Simulation summary

| compound | space group | method | shortest wavelength with anomalous dispersion in a waveguide [nm] |
|---|---|---|---|
| GeSi3O8 | P3_221 | MPB, on r²SCAN with the gap of HSE06 | 711 |